Computed values

A disordered solid solution of Cu₁.₁₂₅Ag₁.₈₇₅PS₄ (Pmn2₁) was studied in DFT-r2SCAN, where its ΔE_mix equals 16.6 meV atom⁻¹, its regular-solution interaction parameter equals 0.189 eV per shared site, its D_calc equals 4.56 g/cc and its relative volume deviation from Vegard's law equals -0.4 %.

Within r2SCAN+rVV10, Cs₂MnTe₃ (Cmcm) is found to have a partial DOS of Mn 3d states at E_F per eV and Mn atom of 0.33, a partial DOS of Te 5s states at E_F per eV and Te atom of 0.011 and a partial DOS of Te 5p states at E_F per eV and Te atom of 0.83.

Co₃F₄O₂ (P1̄) was studied in r2SCAN+U, where its hole mass m_h at 21 degrees from [11̄1̄] equals 6.1 m₀, its hole mass m_h at 18 degrees from [111̄] equals 9.5 m₀ and its hole mass m_h at 21 degrees from [111] equals 19 m₀.

The (010) surface of BeSnAsP (I212121) (ending in As over half a plane of P and Be2Sn2, from the bulk band edges) was studied in DFT-HSE06, where its surface IP equals 5.29 eV.

Mg₆PdSb₂ (P6̄2m) was studied in DFT-r2SCAN, where its ε_2 at 3 eV excluding the intraband (Drude) term equals 13 and its ε_2 at 5 eV excluding the intraband (Drude) term equals 5.7.

Within r2SCAN+rVV10, TmAu (110) covered by PdGa (110) is found to have a work of interfacial separation of 3.00 J m⁻², a closest atomic contact across the interface of 2.65 Å and a contact potential difference Φ(film) − Φ(substrate) of 0.96 eV.

the Pd₃S (001)/MgGeO₃ (110) interface was studied in r2SCAN+rVV10 with HSE06 band edges (remark: this method failed a lab check: a barrier's change between two metals on one substrate), where its Φ_Bn equals 0.95 eV and its Φ_Bp equals 3.64 eV.

Within DFT-r2SCAN, Ga₃La₂Pt₄Sn (P4̄m2) is found to have an ε_2 at 0.5 eV excluding the intraband (Drude) term of 65, an ε_2 at 0.75 eV excluding the intraband (Drude) term of 65, an ε_2 at 1 eV excluding the intraband (Drude) term of 39, an ε_2 at 1.25 eV excluding the intraband (Drude) term of 30, an ε_2 at 1.5 eV excluding the intraband (Drude) term of 19 and an ε_2 at 2 eV excluding the intraband (Drude) term of 13.